{"formula": "NbSe2IBr", "sg": "P-1", "case": "sheet, 1-layer-thick film", "xc": "r²SCAN-L", "computed bandgap [eV]": 1.25}